{"compound": "monoclinic SnNbF6", "space_group": "C2/m", "method": "r²SCAN", "electron band mass [m₀]": 6.80}
{"compound": "monoclinic AgZnNiF6", "space_group": "C2/c", "method": "r2SCAN+U", "E_hull [meV per atom]": 32, "mass density [g/cm^3]": 5.08}
{"compound": "hcp Eu", "space_group": "P63/mmc", "method": "r²SCAN", "remark": "metallic, and in good metals electrons carry most of the heat", "ratio of bulk modulus to shear modulus": 2.10, "shear sound velocity [km/s]": 1.07, "κ_min [W/(m·K)]": 0.19, "experiment": "Eu (Im-3m): transverse speed of sound 1.237 km/s (293 K)"}
{"compound": "monoclinic LaWBO6", "space_group": "P21", "method": "r²SCAN", "electron effective mass m_e* along the b direction [m₀]": 1.2, "electron m* (∥ a) [m₀]": 2.9}
{"compound": "cubic ordered Mg0.25Zn0.75Se", "space_group": "P-43m", "system": "N(Se), in the growth that favours it most", "method": "r2SCAN with HSE06 band edges", "remark": "further charges may be stable", "ΔH_f (E_F = E_VBM + E_g/2) [eV]": 1.72}
{"compound": "Ba2MnTeO6", "space_group": "Fm-3m", "system": "-0.75% biaxial strain in the (001) plane", "method": "PBE0", "remark": "not the ground state", "lowest zone-center optical phonon frequency (negative if imaginary) [1/cm]": 94.81}
{"compound": "Y3Pt5Cu2", "space_group": "P4/mbm", "method": "r²SCAN", "resistivity–mean free path product along the worst axis [×10⁻¹⁶ Ω m²]": 30.1}
{"compound": "PrCuO2", "space_group": "R-3m", "method": "r2SCAN+rVV10", "mass density [g/cm^3]": 5.60, "E_hull (compound itself excluded from the hull) [meV per atom]": 71}
{"compound": "rhombohedral SrZnGe2O6", "space_group": "R-3", "method": "PBEsol", "Θ_D (elastic) [K]": 462.2}
{"compound": "hexagonal CdS", "space_group": "P63mc", "system": "V(S), site 2a at 0 0 0.19, in the growth that favours it most", "method": "r2SCAN+rVV10 with HSE06 band edges", "E_f(q = +2, E_F = E_VBM) [eV]": -0.84, "E_f(q = +1, E_F = E_VBM) [eV]": 0.73, "E_f(q = 0, E_F = E_VBM) [eV]": 1.30, "E_f(q = -1, E_F = E_VBM) [eV]": 3.70, "E_f(q = -2, E_F = E_VBM) [eV]": 6.32}
{"compound": "monoclinic Ba2CaWO6", "space_group": "C2/m", "method": "r²SCAN", "E_hull [meV per atom]": 0.0, "atomization energy per atom [eV atom⁻¹]": 6.19, "mass density [g/cm^3]": 6.66, "formation energy with SOC [eV atom⁻¹]": -3.068}
{"compound": "rhombohedral Cs3KBeBi2", "space_group": "R3m", "method": "HSE06", "heat of formation [eV atom⁻¹]": -0.34}
{"compound": "tetragonal LaCoRhSi2", "space_group": "I-4m2", "method": "r²SCAN", "relative change in magnetic moment per unit volumetric strain, (dM/M)/(dV/V)": 2.44, "B [GPa]": 117}
{"compound": "tetragonal BaPd2InGa", "space_group": "P4/nmm", "method": "r²SCAN", "absolute value of the nuclear quadrupole coupling constant of indium [MHz]": 43.7, "highest nuclear quadrupole resonance frequency of indium [MHz]": 7.28, "EFG tensor eigenvalue V_zz for Ga [×10²¹ V/m²]": -2.90, "electric field gradient asymmetry η at the gallium nucleus": 0.00, "absolute value of the nuclear quadrupole coupling constant of gallium [MHz]": 12.0, "highest nuclear quadrupole resonance frequency of gallium [MHz]": 6.00}
{"compound": "cubic MnHfF6", "space_group": "Fm-3m", "method": "HSE06", "theoretical minimum direct energy gap [eV]": 6.22, "theoretical E_gap with SO coupling [eV]": 6.19}
{"compound": "tetragonal Ca2(HF)2(AsF6)(HF2)2F", "space_group": "P4322", "method": "r²SCAN", "E_hull [meV per atom]": 0.0, "atomization energy per atom [eV atom⁻¹]": 4.04, "mass density [g/cm^3]": 3.02}
{"compound": "rhombohedral TlIn2UI6", "space_group": "R3", "method": "HSE06", "size of the largest magnetic moment inside any uranium atomic sphere [Bohr magnetons]": 2.86}
{"compound": "monoclinic CsKSnSeS2", "space_group": "C2/m", "method": "r2SCAN + spin-orbit coupling", "band gap E_g including spin-orbit coupling (r2SCAN) [eV]": 2.46}
{"compound": "triclinic PbInF4", "space_group": "P-1", "method": "r²SCAN", "hole effective mass at 12° from the b axis [m₀]": 3.3, "hole mass 11° off [111] [m₀]": 8.6, "hole mass 13° off [10−1] [m₀]": 36}
{"compound": "monoclinic FeSO4F", "space_group": "C2/c", "system": "Sn(Fe), 1 in 4", "method": "r2SCAN+rVV10", "remark": "not the ground state", "total spin magnetic moment of the cell [Bohr magnetons]": 14, "maximum spin magnetic moment on a single atom [Bohr magnetons]": 3.985}
{"compound": "cubic La2Ti3O9", "space_group": "I23", "method": "r²SCAN", "mean atoms-in-molecules (AIM) charge on La [e]": 2.22, "mean atoms-in-molecules (AIM) charge on Ti [e]": 2.32, "mean atoms-in-molecules (AIM) charge on O [e]": -1.27}
{"compound": "orthorhombic BeHg3Te2S2", "space_group": "Cmm2", "method": "r²SCAN", "mean atomic volume [Å³/atom]": 27.1}
{"compound": "orthorhombic BaMgAuZn2", "space_group": "Imm2", "method": "r²SCAN", "volume-normalised absorption cross-section of a small spherical particle in water over 400–700 nm [μm²/μm³]": 23, "volume-normalised absorption cross-section of a small spherical particle in water over 700–1350 nm [μm²/μm³]": 4.0}
{"compound": "Ga2AsP(100) [zincblende (110)]/CuCl(110)", "method": "r2SCAN+rVV10", "work of separation [J/m^2]": 1.15, "shortest interatomic distance across the interface [Å]": 2.16, "dipole at the interface [eV]": 0.01}